First-principles data

## Ti4TaAl5 (P4/mmm, tetragonal)
r2SCAN results
bulk modulus K: 130 GPa

## Ba3Sc2Cr2As2O5 (I4/mmm, tetragonal)
r2SCAN results
bulk modulus K: 85 GPa

## Zn2TeS (Cm)
r2SCAN results
bulk modulus K: 61 GPa

## Ca2Mg3In (R-3m)
r2SCAN results
bulk modulus K: 36 GPa

## C5H6LiN3O3 (P21/c, monoclinic)
r²SCAN+rVV10 results
bulk modulus K: 25 GPa

## Ca3GaAlSn2 (Imm2, orthorhombic)
r2SCAN results
bulk modulus K: 45 GPa

## CrPd2Pt9 (P4/mmm)
r2SCAN results
bulk modulus K: 245 GPa

## Ba2(Se2O5)(SeO3) (P-1)
r2SCAN results
bulk modulus K: 26 GPa

## Sr2PtCu3Ga4 (P-4m2, tetragonal)
r2SCAN results
bulk modulus K: 74 GPa

## NaBrO3 (sodium bromate) (P213, cubic)
r2SCAN results
bulk modulus K: 34 GPa
lab value: bulk modulus 30.9 GPa (single crystal, 298 K, from single-crystal elastic constants)

## CsCN (caesium cyanide) (Pmmn, orthorhombic)
HSE06 results
bulk modulus K: 12 GPa

## ThAsTe (P4/nmm, tetragonal)
r2SCAN results
bulk modulus K: 78 GPa

## Sr2Mg2P3 (C2/m)
r2SCAN results
bulk modulus K: 55 GPa

## LiTiO2 (I41/amd, tetragonal)
r2SCAN results
bulk modulus K: 174 GPa

## Sr5Ag (P4/mmm)
r2SCAN results
bulk modulus K: 16 GPa

## MgYAlPb2 (P3m1, trigonal)
LDA results
bulk modulus K: 57 GPa